{"formula": "monoclinic C6H8KN5O2", "sg": "C2/c", "xc": "r2SCAN+rVV10", "average frequency weighted by the K partial VDOS [cm⁻¹]": 129, "average frequency weighted by the C partial VDOS [cm⁻¹]": 873, "average frequency weighted by the O partial VDOS [cm⁻¹]": 351, "average frequency weighted by the N partial VDOS [cm⁻¹]": 700, "average frequency weighted by the H partial VDOS [cm⁻¹]": 1677}
{"formula": "orthorhombic BiN2F5", "sg": "Immm", "case": "n-type conduction", "xc": "r2SCAN+SOC", "maximum power factor divided by relaxation time at 300 K [×10¹⁰ W/(m K² s)]": 5.8, "maximum power factor divided by relaxation time at 600 K [×10¹⁰ W/(m K² s)]": 16, "maximum power factor divided by relaxation time at 900 K [×10¹⁰ W/(m K² s)]": 25}
{"formula": "Zr6SnN", "sg": "R-3", "xc": "DFT (r2SCAN)", "Zr–N nearest-neighbor distance [Å]": 2.25, "Zr–Sn nearest-neighbor distance [Å]": 3.12}
{"formula": "LuBiO3", "sg": "R3c", "xc": "DFT (r2SCAN)", "r2SCAN-BTE phonon thermal conductivity at 300 K, maximised over all directions [W m⁻¹ K⁻¹]": 3.58}
{"formula": "La2Pt2Si", "sg": "Immm", "xc": "DFT (r2SCAN)", "reflectivity at 450 nm [%]": 43, "reflectivity at 550 nm [%]": 49, "reflectivity at 633 nm [%]": 56, "reflectivity at 650 nm [%]": 56}
{"formula": "rhombohedral FeV3O6", "sg": "R3", "xc": "DFT (PBEsol)", "remark": "doubtful: it relaxed to a cell whose proportions differ from the given one's by over 8%", "calculated bandgap [eV]": 0.00}
{"formula": "monoclinic InCl2I", "sg": "C2/m", "xc": "MACE-MPA-0+D3(BJ) (machine-learned potential)", "lowest zone-center optical phonon frequency (negative if imaginary) [cm⁻¹]": 10.59}
{"formula": "Tc3Pd5", "sg": "P63/mmc", "xc": "a learned potential, on a structure that the potential relaxed and DFT didn't", "MLIP-relaxed volume (no DFT relaxation) [Å^3/atom]": 14.33, "MLFF formation energy E_form of the MLFF-optimised structure without DFT re-optimisation [eV atom⁻¹]": 0.108, "ΔE_MLIP vs. competing phases (MLIP-relaxed, not DFT-relaxed) [meV/atom]": 191}
{"formula": "monoclinic Cs3GeTe3(210) surface", "sg": "C2/c", "xc": "r2SCAN+rVV10", "γ_surf [J m-2]": 0.31}
{"formula": "monoclinic PuLaCaN3", "sg": "P2_1/m", "xc": "DFT (r2SCAN)", "formation energy from the elements [eV atom⁻¹]": -1.45}
{"formula": "tetragonal Ni2CaGeP", "sg": "I4mm", "xc": "DFT (r2SCAN)", "n(Ni 3d) per atom summed over filled states": 8.9, "Ni 3d-band center vs. EF (occupied states) [eV]": -2.21, "n(Ge 4s) per atom summed over filled states": 1.6, "Ge 4s-band center vs. EF (occupied states) [eV]": -9.18, "n(Ge 4p) per atom summed over filled states": 3.3, "Ge 4p-band center vs. EF (occupied states) [eV]": -3.58}
{"formula": "monoclinic InAg3Sr", "sg": "Cm", "xc": "DFT (r2SCAN)", "modulus of rigidity (G) [GPa]": 11.2, "E-modulus [GPa]": 31.4, "Poisson ratio": 0.39, "ρ_calc [g/cm^3]": 7.17, "K [GPa]": 43.7, "universal anisotropy factor AU": 8.0}
{"formula": "tetragonal CdCuAgSiSe4", "sg": "I-4", "case": "selenium monovacancy (VSe)", "xc": "hybrid DFT (HSE06)", "E(0/2+) - E_VBM [eV]": 0.35, "E_CBM - E(0/2+) [eV]": 1.02}
{"formula": "trigonal Nb3SIBr6", "sg": "P3m1", "xc": "r2SCAN+rVV10", "hull distance [meV/atom]": 3, "cohesive energy Ec [eV atom⁻¹]": 4.20, "ρ_calc [g/cm^3]": 5.33, "formation enthalpy with spin-orbit coupling [eV atom⁻¹]": -1.128}
{"formula": "CrP2O6", "sg": "C2/c", "xc": "r2SCAN+U", "electron DOS effective mass [m0]": 8.5, "effective density of states for electrons at T = 300 K [cm^-3]": 6.3e+20, "energy separation to the next conduction band of the same spin [eV]": 1.16, "effective mass of a hole (m*h) [m0]": 2.6, "valence band DOS mass [m0]": 5.3, "effective valence band density of states (300 K) [cm^-3]": 3.1e+20}
{"formula": "non-crystalline Zr21.7Ti11.7O66.7", "xc": "r2SCAN+rVV10", "remark": "a learned potential made the glass", "density d [g/cm^3]": 4.97}